r²SCAN predicts that FeCo3 intermetallic (No. 139) has an unscreened plasma energy of the conduction electrons of 7.01 eV, a smallest principal Drude plasma energy ħω_p of 6.79 eV, a lowest plasmon frequency of 12.23 eV, a −ε1/ε2 at 633 nm of 0.41, a solar absorptance at zero transmittance of 32 % and a visible transmittance T_vis at a film thickness of 10 nm of 20 %.
r²SCAN gives Mg3Zn2In2 intermetallic (No. 12) an unscreened plasma energy of the conduction electrons of 7.50 eV, a smallest principal Drude plasma energy ħω_p of 6.79 eV, a lowest plasmon frequency of 11.46 eV, a −ε1/ε2 at 633 nm of 0.79, a solar absorptance at zero transmittance of 19 % and a visible transmittance T_vis at a film thickness of 10 nm of 14 %.
r²SCAN gives Sc2CuAl3 intermetallic (No. 25) an unscreened plasma energy of the conduction electrons of 4.27 eV, a smallest principal Drude plasma energy ħω_p of 3.72 eV, a lowest plasmon frequency of 14.48 eV, a −ε1/ε2 at 633 nm of 0.28, a solar absorptance at zero transmittance of 43 % and a visible transmittance T_vis at a film thickness of 10 nm of 34 %.
r²SCAN predicts that Y4AuZn2Al (R-3m) has an unscreened plasma energy of the conduction electrons of 3.67 eV, a smallest principal Drude plasma energy ħω_p of 3.40 eV, a lowest plasmon frequency of 12.59 eV, a solar absorptance at zero transmittance of 46 %, a visible transmittance T_vis at a film thickness of 10 nm of 26 % and a hyperbolic spectral bandwidth Δ(ħω) of 0.00 eV.